Simulation summary

## ZrO2-TiO2 glass (molar ratio 60:40)
r2SCAN+rVV10 results
remark: a learned potential made the glass; this method failed its lab check; its conductivities tend to be low
Allen-Feldman thermal conductivity (600 K): 1.25 W/(m K)